{"compound": "lanthanum magnesium germanide LaMg4Ge3", "space_group": "P4/mmm, #123", "method": "LDA", "unit-cell volume [Å³]": 168.1, "number of formula units Z": 1}
{"compound": "Sc3SbBi2", "space_group": "P-3m1, #164", "method": "MACE-MPA-0 (machine-learned potential)", "unit-cell volume (Z = 1) [Å³]": 160.2}
{"compound": "Ga6AsSb5", "space_group": "C222, #21", "method": "PBEsol", "volume of the unit cell [Å³]": 660.4, "number of formula units Z": 2}
{"compound": "Fe2Co3Ge", "space_group": "P-3m1", "method": "r2SCAN", "unit cell volume [Å³]": 69.60, "number of atoms in the cell": 6}
{"compound": "Ti9Au2Si2C6", "space_group": "R-3m", "method": "r2SCAN", "cell volume (hexagonal axes, Z = 3) [Å³]": 714.2}
{"compound": "Li2CoOSe", "space_group": "I4/mmm, #139", "method": "r2SCAN", "unit cell volume [Å³]": 487.6, "number of formula units Z": 8, "volume per atom [Å³]": 12.19}
{"compound": "Fe3P", "space_group": "I-4", "method": "rVV10", "cell volume (32 atoms) [Å³]": 361.6, "volume per atom [Å³]": 11.30}
{"compound": "intermetallic Ti8CuNi2Pt", "space_group": "I4/mmm, #139", "method": "r2SCAN", "volume of the unit cell [Å³]": 360.4, "number of formula units Z": 2}
{"compound": "Ca2ZnSeO6", "space_group": "R-3, #148", "method": "MACE-MPA-0 (machine-learned potential)", "volume of the conventional unit cell (hexagonal axes) [Å³]": 344.7, "number of formula units Z": 3}
{"compound": "Mo2WPt6Cu2Ni", "space_group": "Amm2, #38", "method": "PBEsol", "cell volume [Å³]": 336.6, "number of formula units Z": 2}
{"compound": "hafnium molybdenum sulfide HfMoS4", "space_group": "Pm, #6", "method": "rVV10", "unit cell volume [Å³]": 120.7, "number of formula units Z": 1}
{"compound": "cobalt nickel silicide CoNiSi4", "space_group": "Pmmn, #59", "method": "r2SCAN", "conventional cell volume [Å³]": 151.7, "number of formula units Z": 2}
{"compound": "ordered CoS0.5Se0.5", "space_group": "P-4m2, #115", "method": "PBE", "unit-cell volume (4 atoms) [Å³]": 66.16}
{"compound": "Lu5Se4S", "space_group": "I4/mmm", "method": "r2SCAN+D3(BJ)", "cell volume [Å³]": 424.8, "number of formula units Z": 2}
{"compound": "ordered RuGe0.5Si0.5", "space_group": "Pmn2_1, #31", "method": "PET-OMAD-S (machine-learned potential)", "cell volume V (8 atoms) [Å³]": 110.6, "volume per atom [Å³]": 13.82}
{"compound": "intermetallic LaRuSn", "space_group": "P4/nmm, #129", "method": "rev-vdW-DF2", "volume of the unit cell [Å³]": 153.7, "number of formula units Z": 2}
{"compound": "In4GaP2Sb3", "space_group": "R3m, #160", "method": "LDA", "volume of the conventional unit cell (hexagonal axes, 30 atoms) [Å³]": 866.4}
{"compound": "scandium niobium boride ScNbB4", "space_group": "P6/mmm, #191", "method": "r2SCAN", "cell volume V (Z = 1) [Å³]": 57.09}
{"compound": "intermetallic Sr4Ag3Au5", "space_group": "Pm, #6", "method": "r2SCAN", "conventional cell volume (12 atoms) [Å³]": 298.2, "volume per atom [Å³]": 24.85}
{"compound": "intermetallic Mn2FePtPd8", "space_group": "Cm, #8", "method": "PET-OMat-S (machine-learned potential)", "cell volume [Å³]": 358.6, "number of formula units Z": 2}
{"compound": "CdSiSeTe2", "space_group": "R3m, #160", "method": "LDA", "unit cell volume (hexagonal axes) [Å³]": 369.5, "number of atoms in the cell": 15, "volume per atom [Å³]": 24.63}
{"compound": "BaH2S4", "space_group": "P2_1, #4", "method": "rev-vdW-DF2", "conventional cell volume (Z = 4) [Å³]": 570.4}
{"compound": "ReVS2Se2", "space_group": "P3m1, #156", "method": "PBE+D3(BJ)", "unit-cell volume [Å³]": 104.6, "number of atoms in the cell": 6}
{"compound": "intermetallic Ru3Co2Al5", "space_group": "R-3m, #166", "method": "PBEsol", "unit-cell volume (hexagonal axes, Z = 3) [Å³]": 374.4}